Computed values

## Y4RhIr3 in P4/mmm
r2SCAN results
states at the Fermi level per eV per atom of its element (Y 4d): 0.14
states at the Fermi level per eV per atom of its element (Rh 4d): 0.40
states at the Fermi level per eV per atom of its element (Ir 5d): 0.33

## periclase (magnesium monoxide), B–F defect pair (B(Mg)–F(O))
PBE0 results
remark: B_Mg–F_O can rearrange into a lower defect; some electrons of B_Mg(-2) may be the host's own
binding energy (positive if they attract) (B_Mg(-2) + F_O(+1) → B_Mg–F_O(-1)): 1.88 eV

## Co4Ir5 in Immm, (010) surface, ending in Co2Ir over 3 Ir
r2SCAN results
moment within spheres of topmost atoms (Co): 2.09 μB
moment within spheres of topmost atoms (Ir): 0.00 μB

## amorphous SiO2–HfO2–Y2O3 (52.5 mol% SiO2, 35.8 mol% HfO2, 11.7 mol% Y2O3)
r2SCAN+rVV10 results
remark: a learned potential made the glass
electronic dielectric constant: 3.23
static dielectric constant: 11.3

## orthorhombic ZrPtGe(001)/face-centered cubic Ag(111)
r2SCAN+rVV10 results
work of separation: 2.37 J/m²
shortest distance across: 2.62 Å
contact potential: -0.01 eV

## Zn7Mo6O24 in P-1
r2SCAN+U results
volume: 13.8 Å³/atom

## Ca2NiAs2 in C2/m
r2SCAN results
reflectance (450 nm): 40 %
reflectance (550 nm): 39 %
reflectance (633 nm): 39 %
reflectance (650 nm): 39 %

## CaLaMgTaO6 in Pc
r2SCAN results
volume: 12.3 Å³/atom

## Mn2VSe6 in C2/m, at 300 K
r2SCAN+rVV10 results
median speed (heat carriers along the worst direction): 1.5 km/s
median lifetime (heat carriers along the worst direction): 28 ps

## C5H10N7NaO2 in P-1
r2SCAN+rVV10 shifted to the HSE06 gap results
refractive index at long wavelengths: 1.64
electronic permittivity: 2.69
refractive index at 589 nm: 1.66
birefringence at long wavelengths: 0.160
birefringence at 589 nm: 0.170
Abbe number: 46

## InSiS3 in C2/m, hole carriers
r2SCAN with spin–orbit coupling results
Seebeck coefficient at 900 K (doping 1e+18 per cm³): 779 μV/K
Seebeck coefficient at 900 K (doping 1e+19 per cm³): 580 μV/K
Seebeck coefficient at 900 K (doping 1e+20 per cm³): 382 μV/K
Seebeck coefficient at 900 K (doping 1e+21 per cm³): 184 μV/K

## Hf4VN4(110) surface in I4/m, 19.5 Å film
r2SCAN+SOC results
work function: 2.85 eV

## c-elemental silicon, Pt–Zn defect pair (Pt(Si)–Zn(Si))
r2SCAN results
remark: at or just beyond a band edge in HSE06
transition level above valence band (-1/-2): 1.05 eV

## Sc5InAl4 in P4/mmm
r2SCAN results
bulk modulus: 80 GPa

## NaPu2F9 in Cc
r2SCAN+U results
mean Bader charge (Na): 0.93 e
mean Bader charge (Pu): 2.85 e
mean Bader charge (F): -0.74 e

## germanium in I4/mmm
r2SCAN results
mean Bader charge (Ge): 0.00 e

## Ru7Co in Fm-3m
r2SCAN results
lattice constant a: 7.497 Å
density: 12.08 g/cm³
mean distance to the nearest neighbour: 2.651 Å
shortest distance from Ru to its first shell of neighbours: 2.651 Å
longest distance from Ru to its first shell of neighbours: 2.651 Å

## C36H38N4O2 in C2
r2SCAN+rVV10 results
electron mass (along a): 1.8 m_e
electron mass (along b): 4.4 m_e
electron mass (normal to the ab plane): 21 m_e

## LaTa3O9 in P21/m, vacant O site (Va(O)), site 2e at 0.08 0.25 0.99
DD-RSH-CAM results
remark: further charges may be stable; By its imaginary polar vibration the perfect crystal would distort at 0 K, and these numbers are for the undistorted form
transition level above valence band (+2/+1): 5.74 eV
transition level below conduction band (+2/+1): 0.00 eV
transition level above valence band (+1/0): 5.74 eV
transition level below conduction band (+1/0): 0.00 eV

## SrMn5Cl12 in C2/m
r2SCAN+U+rVV10 results
hole mass within layers: 5.5 m_e
hole density of states mass: 6.2 m_e
effective density of valence states at 300 K: 3.9e+20 per cm³
distance to the next valence band of its spin: 0.00 eV
distance to the valence top of the other spin: 0.15 eV

## Mn3Fe5 in Cmmm
r2SCAN results
colour CIELAB (L*): 81
colour CIELAB (a*): -1
colour CIELAB (b*): 6
colour CIELAB (C*): 6

## CoBeB in P-62m
r2SCAN results
volume: 7.7 Å³/atom

## Ti3Ru4Zn in P4/mmm
r2SCAN results
field gradient Vzz (Zn): -0.80 ×10²¹ V/m²
field gradient's asymmetry (Zn): 0.00
quadrupole coupling size (Zn): 2.37 MHz
highest NQR line (Zn): 0.711 MHz

## In3BAsSb3 in Pm
r2SCAN results
lowest optical phonon at the zone centre (negative if imaginary): 24.60 cm⁻¹